Sc2Co3Ga [R-3m], (21-31) surface by r2SCAN => E_vac − EF 3.57 eV
Au4ZnAl2 [Pbam] by r2SCAN => Al quadrupolar coupling constant CQ (absolute value) 2.34 MHz, Al NQR frequency ν_NQR (highest line) 0.633 MHz
C10H7BF2N2O2 [P-1] by r²SCAN+rVV10 => energy above the ground-state hull 260 meV atom⁻¹, cohesive energy per atom 5.38 eV/atom, mass density 1.68 g/cm³
RbBeCrS3 [Cmcm] by r2SCAN => magnetization M 0.00 μ_B/atom
CdZn3Hg2S5Se [Cm], +3.6% biaxial strain in the (001) plane by PBEsol (remark: without LO-TO splitting) => highest-frequency Γ mode without LO–TO splitting 302 1/cm
CaMgPdAg [F-43m] by r2SCAN => Fermi-level DOS projected onto Ca 3d orbitals (per eV per Ca atom) 0.41, Fermi-level DOS projected onto Pd 4d orbitals (per eV per Pd atom) 0.14, Fermi-level DOS projected onto Ag 4d orbitals (per eV per Ag atom) 0.029
InSbS3 [Pnma], point defect Te(Sb) by r²SCAN+rVV10 with HSE06 band edges => zero-phonon line (ZPL) for hole capture at q = 0 1.42 eV, Franck–Condon relaxation energy on hole trapping by the 0 charge state 0.74 eV, mean phonon energy of the q → q + 1 hole-capture transition with q = 0 17 meV, S (Huang–Rhys, lower bound) for h⁺ capture at q = 0 42.9, classical barrier for nonradiative hole capture in charge state 0 0.15 eV, luminescence peak if a centre of charge 0 captures a hole radiatively 0.68 eV
Pd4Cu4Ag [P-1] by r2SCAN => interband ε2 averaged over 800–2500 nm 33